{"formula": "MoPt3 intermetallic", "sg": "P6_3/mmc, #194", "xc": "PBEsol+DMFT", "γ [mJ/(mol K²)]": 8.160}
{"formula": "pyrochlore Dy2Ti2O7", "xc": "r²SCAN", "50 K vibrational entropy [J/(mol K)]": 30, "100 K vibrational entropy [J/(mol K)]": 75, "200 K vibrational entropy [J/(mol K)]": 165, "298 K vibrational entropy [J/(mol K)]": 243, "600 K vibrational entropy [J/(mol K)]": 409, "1000 K vibrational entropy [J/(mol K)]": 543}
{"formula": "Hf4CoP (hafnium cobalt phosphide)", "sg": "P4/mcc, #124", "xc": "PBEsol+DMFT", "γ [mJ/(mol K²)]": 12.174}
{"formula": "Ba2Sr2Ga3 intermetallic", "sg": "C2/m, #12", "xc": "r²SCAN", "energy above the ground-state hull [meV per atom]": 90, "E_coh [eV/atom]": 2.66, "density of states at the Fermi level [per eV per atom]": 0.59, "unrenormalised electronic heat capacity coefficient [mJ/(mol K²)]": 9.80, "density ρ [g/cm³]": 4.32}
{"formula": "Sr2VMoO6 (strontium vanadium molybdenum oxide)", "sg": "P4/mmm, #123", "xc": "r2SCAN+U", "energy above the ground-state hull [meV per atom]": 24, "density of states at the Fermi level [per eV per atom]": 0.13, "unrenormalised electronic heat capacity coefficient [mJ/(mol K²)]": 3.1, "density ρ [g/cm³]": 5.69}
{"formula": "Fr3Mn2Cl8", "sg": "C2/m", "xc": "r2SCAN+U+rVV10", "energy above the ground-state hull [meV per atom]": 82, "density of states at the Fermi level [per eV per atom]": 0.46, "unrenormalised electronic heat capacity coefficient [mJ/(mol K²)]": 14.0, "density ρ [g/cm³]": 4.07, "formation energy E_f calculated with spin–orbit coupling (SOC) [eV/atom]": -1.794}
{"formula": "CuNiSeS", "sg": "R3m", "xc": "r²SCAN", "energy above the ground-state hull [meV per atom]": 65, "E_coh [eV/atom]": 3.79, "density of states at the Fermi level [per eV per atom]": 0.69, "unrenormalised electronic heat capacity coefficient [mJ/(mol K²)]": 6.48, "density ρ [g/cm³]": 5.33}
{"formula": "a-S-As (24 at.% As, balance S)", "xc": "r2SCAN+rVV10", "remark": "a learned potential made the glass", "vibrational entropy at 300 K [k_B per atom]": 4.02, "zero-point vibrational energy [meV per atom]": 39.9}
{"formula": "Ca3Co(SeO3)4", "sg": "I4_1/a, #88", "xc": "r2SCAN+U", "constant-volume heat capacity at 50 K [J/(mol K)]": 98, "constant-volume heat capacity at 100 K [J/(mol K)]": 202, "constant-volume heat capacity at 200 K [J/(mol K)]": 320, "constant-volume heat capacity at 298 K [J/(mol K)]": 384, "constant-volume heat capacity at 600 K [J/(mol K)]": 460, "constant-volume heat capacity at 1000 K [J/(mol K)]": 484}
{"formula": "Y6MoSb2 (yttrium molybdenum antimonide)", "sg": "P-62m, #189", "case": "(10-10) facet, slab thickness = 21.0 Å", "xc": "PBEsol+DMFT", "γ [mJ/(mol K²)]": 15.012}
{"formula": "MnGa2Al6 intermetallic", "sg": "P-62m, #189", "xc": "PBEsol+DMFT", "γ [mJ/(mol K²)]": 7.425}
{"formula": "TlCu3S3 (thallium copper sulfide)", "sg": "Pm-3n, #223", "xc": "r²SCAN", "energy above the ground-state hull [meV per atom]": 4, "E_coh [eV/atom]": 3.56, "density of states at the Fermi level [per eV per atom]": 0.64, "unrenormalised electronic heat capacity coefficient [mJ/(mol K²)]": 10.50, "density ρ [g/cm³]": 6.11, "formation energy E_f calculated with spin–orbit coupling (SOC) [eV/atom]": -0.306}
{"formula": "a-IGTO (In:Ga:Sn = 66:24:10)", "xc": "r2SCAN+rVV10", "remark": "a learned potential made the glass", "vibrational entropy at 300 K [k_B per atom]": 2.57, "zero-point vibrational energy [meV per atom]": 63.4}
{"formula": "BaPdInSn2 intermetallic", "case": "(100) film, around 10 Å in thickness, indices relative to the ordered structure's axes, outermost In exchanged for Ga", "xc": "PBEsol+DMFT", "γ [mJ/(mol K²)]": 6.210}
{"formula": "ScCrC2 (scandium chromium carbide)", "sg": "P6_3/mmc, #194", "xc": "r²SCAN", "energy above the ground-state hull [meV per atom]": 1, "E_coh [eV/atom]": 6.07, "density of states at the Fermi level [per eV per atom]": 0.37, "unrenormalised electronic heat capacity coefficient [mJ/(mol K²)]": 3.48, "density ρ [g/cm³]": 4.83}
{"formula": "ordered Mg0.75Zn0.25S", "sg": "P-43m, #215", "xc": "r²SCAN", "50 K vibrational entropy [J/(mol K)]": 4.2, "100 K vibrational entropy [J/(mol K)]": 14.6, "200 K vibrational entropy [J/(mol K)]": 35.8, "298 K vibrational entropy [J/(mol K)]": 52.4, "600 K vibrational entropy [J/(mol K)]": 84.8, "1000 K vibrational entropy [J/(mol K)]": 109.8}
{"formula": "ordered Sc0.5Al0.5N", "sg": "P2/m, #10", "xc": "r²SCAN", "lowest ω_opt(Γ) (< 0 if imaginary) [cm^-1]": 162.9, "coefficient of linear expansion at 300 K averaged over the three principal axes [ppm/°C]": 9.201, "thermodynamic Grüneisen parameter γ_th at 300 K": 2.133, "isobaric heat capacity C_p at T = 300 K [J/(mol K)]": 36.38, "absolute entropy at 298.15 K [J/(mol K)]": 28.14}
{"formula": "La12Co5Rh intermetallic", "sg": "C2/m, #12", "xc": "r2SCAN+rVV10", "energy above the ground-state hull [meV per atom]": 116, "E_coh [eV/atom]": 4.55, "density of states at the Fermi level [per eV per atom]": 1.00, "unrenormalised electronic heat capacity coefficient [mJ/(mol K²)]": 42.3, "density ρ [g/cm³]": 6.31}
{"formula": "Co2Ge (cobalt germanide)", "sg": "Pnma, #62", "xc": "PBEsol+DMFT", "γ [mJ/(mol K²)]": 18.792}
{"formula": "Cs3CoBr5 (cesium cobalt bromide)", "sg": "I4/mcm, #140", "xc": "r2SCAN+U+rVV10", "constant-volume heat capacity at 50 K [J/(mol K)]": 149.4, "constant-volume heat capacity at 100 K [J/(mol K)]": 192.6, "constant-volume heat capacity at 200 K [J/(mol K)]": 214.2, "constant-volume heat capacity at 298 K [J/(mol K)]": 219.6, "constant-volume heat capacity at 600 K [J/(mol K)]": 223.2, "constant-volume heat capacity at 1000 K [J/(mol K)]": 224.1}
{"formula": "Nd2As4O9", "sg": "P-1", "xc": "r²SCAN", "50 K vibrational entropy [J/(mol K)]": 38, "100 K vibrational entropy [J/(mol K)]": 110, "200 K vibrational entropy [J/(mol K)]": 243, "298 K vibrational entropy [J/(mol K)]": 350, "600 K vibrational entropy [J/(mol K)]": 576, "1000 K vibrational entropy [J/(mol K)]": 759}
{"formula": "Cs2PaCl6", "sg": "Fm-3m", "xc": "r2SCAN+rVV10", "50 K vibrational entropy [J/(mol K)]": 92.7, "100 K vibrational entropy [J/(mol K)]": 194.4, "200 K vibrational entropy [J/(mol K)]": 326.7, "298 K vibrational entropy [J/(mol K)]": 410.4, "600 K vibrational entropy [J/(mol K)]": 564.3, "1000 K vibrational entropy [J/(mol K)]": 678.6}
{"formula": "Zr6RhSe2 (zirconium rhodium selenide)", "sg": "P-62m, #189", "xc": "r²SCAN", "energy above the ground-state hull [meV per atom]": 43, "E_coh [eV/atom]": 5.83, "density of states at the Fermi level [per eV per atom]": 0.55, "unrenormalised electronic heat capacity coefficient [mJ/(mol K²)]": 11.61, "density ρ [g/cm³]": 7.47}
{"formula": "RhPt2 intermetallic", "sg": "P-3m1, #164", "xc": "r²SCAN", "absolute entropy at 298.15 K [J/(mol K)]": 116.88}
{"formula": "TiNi12Al3 intermetallic", "sg": "P4/mmm, #123", "xc": "r²SCAN", "energy above the ground-state hull [meV per atom]": 0.0, "E_coh [eV/atom]": 4.90, "density of states at the Fermi level [per eV per atom]": 0.58, "unrenormalised electronic heat capacity coefficient [mJ/(mol K²)]": 22.1, "density ρ [g/cm³]": 7.82}
{"formula": "Sm2MgGe2 (samarium magnesium germanide)", "sg": "P4/mbm, #127", "xc": "r²SCAN", "50 K vibrational entropy [J/(mol K)]": 18.5, "100 K vibrational entropy [J/(mol K)]": 64.0, "200 K vibrational entropy [J/(mol K)]": 135.0, "298 K vibrational entropy [J/(mol K)]": 181.5, "600 K vibrational entropy [J/(mol K)]": 267.0, "1000 K vibrational entropy [J/(mol K)]": 330.0}
{"formula": "Al4PAs2Sb", "sg": "P-42m, #111", "xc": "PET-OMAD-S (machine-learned potential)", "lowest ω_opt(Γ) (< 0 if imaginary) [cm^-1]": 77.35, "coefficient of linear expansion at 300 K averaged over the three principal axes [ppm/°C]": 3.159, "thermodynamic Grüneisen parameter γ_th at 300 K": 0.404, "isobaric heat capacity C_p at T = 300 K [J/(mol K)]": 176.40, "absolute entropy at 298.15 K [J/(mol K)]": 224.80}
{"formula": "Tb5SnTe5", "sg": "Cm", "case": "element: Te", "xc": "r2SCAN+rVV10, harmonic", "ratio of the frequencies just above and just below the lowest phonon gap in r2SCAN (1 for a gapless spectrum)": 1.05, "zero-point energy (r2SCAN) [meV per atom]": 19.3, "phonon entropy at 298 K calculated with r2SCAN [J/(mol K)]": 490, "mean vibration frequency of tellurium atoms with the r²SCAN meta-GGA [cm^-1]": 109, "mean force constant of Te (r2SCAN) [N/m]": 98, "RMS displacement of Te along one axis at 0 K (r2SCAN) [angstrom]": 0.038}
{"formula": "BaPd2Si (barium palladium silicide)", "sg": "P6_3/mmc, #194", "xc": "PBEsol+DMFT", "γ [mJ/(mol K²)]": 5.220}
{"formula": "CuAl intermetallic", "sg": "Pmmn, #59", "xc": "GGA-PBEsol", "coefficient of linear expansion at 300 K averaged over the three principal axes [ppm/°C]": 16.03, "thermodynamic Grüneisen parameter γ_th at 300 K": 2.010, "isobaric heat capacity C_p at T = 300 K [J/(mol K)]": 47.26, "absolute entropy at 298.15 K [J/(mol K)]": 58.00, "lab value": "CuAl (C2/m): linear thermal expansion coefficient 11.9 10⁻⁶/K, heat capacity 48.2 J/(mol K) (298 K)"}
{"formula": "La3Bi2Se (lanthanum bismuth selenide)", "sg": "P-3m1, #164", "xc": "r2SCAN+rVV10", "energy above the ground-state hull [meV per atom]": 16, "E_coh [eV/atom]": 5.03, "density of states at the Fermi level [per eV per atom]": 0.36, "unrenormalised electronic heat capacity coefficient [mJ/(mol K²)]": 5.04, "density ρ [g/cm³]": 7.55, "formation energy E_f calculated with spin–orbit coupling (SOC) [eV/atom]": -1.603}
{"formula": "Sr2TiNbO6", "sg": "C2/m", "xc": "r2SCAN+U", "energy above the ground-state hull [meV per atom]": 0.0, "density of states at the Fermi level [per eV per atom]": 0.23, "unrenormalised electronic heat capacity coefficient [mJ/(mol K²)]": 5.4, "density ρ [g/cm³]": 5.46}